First-principles data

crystal, symmetry, theory, result
ZnSe (zinc(II) selenide), #136, r2SCAN, unit-cell volume (8 atoms) 191.2 Å³; volume per atom 23.90 Å³
ReSeTe, #6, optB88-vdW, unit-cell volume 146.4 Å³; number of atoms in the cell 6
Sr4ZnIn, #123, SevenNet-0 (machine-learned potential), unit-cell volume 239.7 Å³; number of formula units Z 1; volume per atom 39.95 Å³
Sc7MoN8, #65, PBEsol, unit-cell volume (32 atoms) 345.9 Å³
Fe4Ni3, #2, r2SCAN, unit-cell volume 158.2 Å³; number of atoms in the cell 14
Pb2(HF2)(PF6)F2, #2, r2SCAN+rVV10, unit-cell volume (Z = 1) 178.6 Å³
CoCuAl2, #225, PBE, unit-cell volume 198.9 Å³; number of atoms in the cell 16
orthorhombic chromium orthovanadate, -, PBE, unit-cell volume (Z = 4) 284.8 Å³
perovskite terbium manganite, -, rev-vdW-DF2, unit-cell volume 226.0 Å³; number of formula units Z 4; volume per atom 11.30 Å³
MgPd4Au, #65, r2SCAN, unit-cell volume (12 atoms) 185.6 Å³
Zr3TiSe8, #166, rVV10, unit-cell volume (hexagonal axes) 932.4 Å³; number of formula units Z 3
Nb3GaB4, #166, r2SCAN, "unit-cell volume (hexagonal axes, Z = 3) 272.2 Å³"
GaGe4SCl, #160, vdW-DF3-opt2, unit-cell volume (hexagonal axes) 505.7 Å³; number of formula units Z 3
TaZr2TiN4, #123, r2SCAN, unit-cell volume (Z = 1) 88.80 Å³; volume per atom 11.10 Å³
Ni4Sn3Sb, #8, SevenNet-0 (machine-learned potential), unit-cell volume (16 atoms) 278.1 Å³
UPt3, #221, r2SCAN, unit-cell volume (Z = 1) 71.56 Å³
LaAg2Si2, #139, HSE06, unit-cell volume 197.6 Å³; number of atoms in the cell 10
Ca2HfBiO6, #14, SevenNet-l3i5 (machine-learned potential), unit-cell volume (Z = 2) 277.4 Å³; volume per atom 13.87 Å³
CuSn4, #68, PBEsol, unit-cell volume (Z = 4) 464.8 Å³
CsLi3Ba4As3, P-6m2, r2SCAN+rVV10, unit-cell volume (33 atoms) 1196 Å³; volume per atom 36.25 Å³
LaCu3Fe4O12, Im-3, r2SCAN+U, unit-cell volume (Z = 2) 409.6 Å³
NiGa4, #139, PBEsol, unit-cell volume 164.6 Å³; number of formula units Z 2; volume per atom 16.46 Å³
TlDyTe4, #125, r2SCAN, unit-cell volume (12 atoms) 404.5 Å³
ScInTe2, Cm, PET-OMat-S (machine-learned potential), unit-cell volume (Z = 2) 251.1 Å³
Cu2In2SeSTe2, #5, r2SCAN, unit-cell volume 423.1 Å³; number of formula units Z 2; volume per atom 26.44 Å³
half-Heusler HfPtPb, -, PET-OMat-S (machine-learned potential), unit-cell volume 271.3 Å³; number of formula units Z 4; volume per atom 22.61 Å³
Cu4In2Sn, #63, r2SCAN, unit-cell volume 475.4 Å³; number of atoms in the cell 28; volume per atom 16.98 Å³
Sr2TaP2, #12, r2SCAN, unit-cell volume 3318 Å³; number of atoms in the cell 120
KCaSn2O6, Cmmm, GAM, unit-cell volume (Z = 2) 276.1 Å³
zinc-blende aluminum antimonide, -, rSCAN, unit-cell volume (8 atoms) 234.8 Å³; volume per atom 29.35 Å³
WCuSi2, #12, r2SCAN, unit-cell volume 1868 Å³; number of formula units Z 36; volume per atom 12.97 Å³
ZrPtRuZn, F-43m, PBEsol, unit-cell volume (16 atoms) 247.2 Å³